At the DFT-r2SCAN level, GaIn2Mg7 (P3m1) shows a mean imaginary dielectric constant ε₂ due to interband transitions at wavelengths of 800 to 2500 nm of 16.
According to r2SCAN+rVV10, Cd3K2Te4 (Pnma) has an average electron effective mass of 0.20 mₑ.
At the DFT-r2SCAN level, Mg2ZnMoO6 (R3) (remark: without LO-TO splitting) shows a maximum zone-center phonon frequency (no LO-TO splitting) of 812 1/cm.
At the DFT-r2SCAN level, Mn4Si2B(001) surface (I4/mmm) shows a workfunction of 4.10 eV.
According to DFT-r2SCAN, Al4Ga2Ba (Cmmm) has a bulk modulus of 52 GPa.
At the DFT-r2SCAN level, ZnAu5Tb3 (Cmcm) shows a Bader partial charge averaged over Tb sites of 1.69 e, a Bader partial charge averaged over Au sites of -1.07 e and a Bader partial charge averaged over Zn sites of 0.27 e.
According to DFT-r2SCAN, Co3BSn (Pm-3m) (strained +0.75% in shear between [001] and [110]) has a theoretical Eg of 0.00 eV.
At the r2SCAN+rVV10 level, GaYCl (P-3m1) shows a shortest Ga–Ga bond length of 2.43 Å and a shortest Y–Cl bond length of 2.81 Å.
According to r2SCAN+U, Cu5Mn2O10 (P-1) has a cell volume per atom of 11.6 A^3/atom.
According to r2SCAN+rVV10, Al2Si4O12 (P-1) has a vibrational Helmholtz free energy at 50 K of 101 meV/atom, a vibrational Helmholtz free energy at 100 K of 100 meV/atom, a vibrational Helmholtz free energy at 200 K of 96 meV/atom, a vibrational Helmholtz free energy at 298 K of 85 meV/atom, a vibrational Helmholtz free energy at 600 K of 25 meV/atom and a vibrational Helmholtz free energy at 1000 K of -105 meV/atom.
At the DFT-r2SCAN level, Hf2Co3Ni4 (Fmmm) shows a plasma frequency of 2.95 eV, a root mean square (RMS) electron velocity on the Fermi surface of 2.41 ×10⁵ m/s, a bulk resistivity × electron mean free path of 14.9 ×10⁻¹⁶ Ω m², a lowest Drude plasma frequency of 2.52 eV, an ωp,max of 3.29 eV and a ρλ product along the best axis of 12.0 ×10⁻¹⁶ Ω m².
According to DFT-r2SCAN, LaHfSn (P4/nmm) has a Bader volume averaged over La sites of 27.0 Å³, a Bader volume averaged over Hf sites of 21.8 Å³ and a Bader volume averaged over Sn sites of 37.6 Å³.
At the DFT-r2SCAN level, the (201) surface of MnRhB (Pnma) shows a surface energy σ of 2.02 J/m^2.
According to r2SCAN with HSE06 band edges, interstitial Cu in α-P3N5 (C2/c) (in equilibrium with the phases into which the crystal would decompose) has an E_form at the VBM (q = +2) of 0.16 eV, an E_form at the VBM (q = +1) of 0.39 eV, an E_form at the VBM (q = 0) of 4.09 eV and an E_form at the VBM (q = -1) of 6.14 eV.
According to DFT-r2SCAN, Pt6Ni2LaCaB2 (Cmmm) has a cell volume per atom of 15.5 A^3/atom.
At the DFT-r2SCAN level, K2ZrGe2O7 (C2/c) shows a cv at 298 K of 0.542 J g⁻¹ K⁻¹.